Calculations on RhPSe [No. 198] with r²SCAN yield a Frohlich parameter (hole) of 0.10 and an electron Fröhlich coupling constant of 0.13.
With r²SCAN, we obtain for SiC [P3m1] a Frohlich parameter (hole) of 0.61 and an electron Fröhlich coupling constant of 0.34.
Calculations on Al8SbAs7 [No. 216] with r²SCAN yield a Frohlich parameter (hole) of 0.26 and an electron Fröhlich coupling constant of 0.19.
With r²SCAN, we obtain for HZO [No. 4] a Frohlich parameter (hole) of 3.3 and an electron Fröhlich coupling constant of 3.5.